We ran r2SCAN with HSE06 band edges on a cobalt dopant on a copper site (Co_Cu) in SrCu2GeSe4 in Ama2 (defect formation energy minimized over growth conditions) (remark: further charges may be stable) and found that its ΔHf (EF = E_VBM + Eg/2) is 0.78 eV.
We ran r2SCAN on NiScIO6 in P-31c and found that its AFM ordering temperature (TN) is 26 K, its mean-field ordering temperature is 35 K, its Curie-Weiss temperature θCW is -33 K, its width of the magnon spectrum is 9.1 meV and its max. magnon speed is 5.8 km s⁻¹.
When TaMo3 (103) in Immm is calculated with r2SCAN, the E_vac − EF is 3.88 eV.
When a nitrogen dopant on an arsenic site (N_As) in Ti2Ir2BiAs in Pm (Wyckoff position 1a (0.99, 0, 0.51)) is calculated with DD-RSH-CAM, the (2-/3-) CTL above the VBM is 0.61 eV and the (2-/3-) CTL below the CBM is 0.40 eV.
When Br substituting for S (site 1 of 3) in HfSn3S4Se4 in P1 (1 in 12) is calculated with PET-MAD-S 1.6 (machine-learned potential) (remark: doubtful: it includes the strain energy of another functional's geometry), the substitution energy is -0.66 eV.
We ran r2SCAN+SOC on electron transport in BaSi6ON8 in Imm2 and found that its thermoelectric power (TEP) at 600 K with doping of 1e+18 per cubic centimetre is -714 μV/K, its thermoelectric power (TEP) at 600 K with doping of 1e+19 per cubic centimetre is -516 μV/K, its thermoelectric power (TEP) at 600 K with doping of 1e+20 per cubic centimetre is -322 μV/K and its thermoelectric power (TEP) at 600 K with doping of 1e+21 per cubic centimetre is -146 μV/K.
When CaPtZn2 in Cmcm is calculated with r2SCAN, the mean atomic volume is 18.9 Å3/atom.
When SrCaAuAg in F-43m is calculated with HSE06, the lowest optical phonon frequency at Γ (imaginary shown as negative) is 44.62 cm⁻¹.
When Si2Ge3C in Cm is calculated with PET-OMAD-S (machine-learned potential), the Debye temperature (elastic) is 466.0 K.
When LaMg12 in I4/mmm is calculated with r2SCAN, the color coordinate L* is 90, the colour parameter a* is 3, the CIE b* is 0.00 and the CIELAB chroma is 3.
When FeCo in C2/m is calculated with r2SCAN, the Fe 3d orbital occupancy per atom is 6.7, the Fe 3d-band center vs. EF (occupied states) is -3.07 eV, the Co 3d orbital occupancy per atom is 7.7 and the Co 3d-band center vs. EF (occupied states) is -3.03 eV.
When ScAgZn4 in F-43m is calculated with r2SCAN, the Sc-site Vzz is 0.00 ×10²¹ V/m², the Ag-site Vzz is 0.00 ×10²¹ V/m², the Zn-site Vzz is -1.53 ×10²¹ V/m², the EFG asymmetry parameter η at the Zn site is 0.00, the size of the Zn NMR quadrupolar coupling CQ is 4.52 MHz and the highest NQR transition frequency for Zn is 1.36 MHz.
We ran r2SCAN+SOC on ZrGeTe3Se in Cmc21 (remark: The undoped crystal's own electrons and holes change the coefficient by 10 μV/K or more up to 10¹⁸ per cm³ at 600 K and up to 10¹⁹ at 900 K, and the second set's often at heavier doping and lower temperature too. Those values hang on the gap, and on giving electrons and holes the same relaxation time. r2SCAN usually makes a gap too narrow. HSE06 gives these bands a gap of 0.84 eV) and found that its undoped thermopower S at 300 K with relaxation time inversely proportional to the DOS is 448 μV/K, its undoped thermopower S at 600 K with relaxation time inversely proportional to the DOS is 234 μV/K and its undoped thermopower S at 900 K with relaxation time inversely proportional to the DOS is 154 μV/K.
When holes in Ca2(BO3)Cl in P21/c is calculated with r2SCAN+SOC (remark: The holes are so heavy that they may hop rather than move in bands, which the calculation assumes), the thermoelectric power (TEP) at 300 K with doping of 1e+18 per cubic centimetre is 716 μV/K, the thermoelectric power (TEP) at 300 K with doping of 1e+19 per cubic centimetre is 517 μV/K, the thermoelectric power (TEP) at 300 K with doping of 1e+20 per cubic centimetre is 320 μV/K and the thermoelectric power (TEP) at 300 K with doping of 1e+21 per cubic centimetre is 135 μV/K.
When B0.68Na0.17P0.15Ox glass is calculated with r2SCAN+rVV10 (remark: a learned potential made the glass), the Cahill-Pohl minimum thermal conductivity at 300 K is 0.99 W m⁻¹ K⁻¹, the high-temperature amorphous limit of thermal conductivity (Cahill–Pohl) is 1.1 W m⁻¹ K⁻¹, the longitudinal sound velocity is 4.93 km s⁻¹ and the shear wave velocity is 2.75 km s⁻¹.
When the complex formed by a nitrogen dopant on an oxygen site and a nitrogen dopant on an oxygen site (N_O–N_O) in indium gallium zinc oxide (InGaZnO4) in P2/m (chemically ordered alloy) is calculated with HSE06, the metastable (+/0) CTL above the VBM is 2.21 eV, the metastable (+/0) CTL below the CBM is 0.77 eV, the metastable (0/-) CTL above the VBM is 2.09 eV and the metastable (0/-) CTL below the CBM is 0.89 eV.
When ErPt4In in F-43m is calculated with r2SCAN, the λ_dip (reflectance) is 700 nm and the reflectance at the dip is 52 %.
We ran r2SCAN+rVV10 on AuP in P2_1/c and found that its net spin moment is 0.00 μB/atom.
We ran r2SCAN on rutile titania (110) in P4_2/mnm and found that its Ead (intact H2, r2SCAN) is -0.16 eV.
We ran HSE06 on Ba2NiAuAs2 in P-6m2 and found that its calculated band gap Eg is 0.00 eV.
We ran r2SCAN on Sr2PtGe2 in C2/m and found that its K0 is 56 GPa.
We ran r2SCAN on PbMnIn4S8 in R3m and found that its enthalpy of formation is -0.73 eV atom⁻¹.
When C5H4AgN2O6Re in P2_1/c is calculated with r2SCAN+rVV10, the energy above the ground-state hull is 213 meV/atom, the cohesion energy is 5.15 eV atom⁻¹, the D_calc is 3.46 g/cm3 and the heat of formation with spin-orbit effects included is -0.638 eV atom⁻¹.
When the CaMg2Bi2(0001)/CaIn2P2(0001) heterojunction is calculated with r2SCAN+rVV10 with HSE06 band edges, the CBM of the film relative to the substrate is -0.26 eV.